First-principles data

Ag3 Au1 Zn1 in P1, triclinic
functional: GGA-PBEsol
conventional cell volume (15 atoms): 242.9 Å³
volume per atom: 16.20 Å³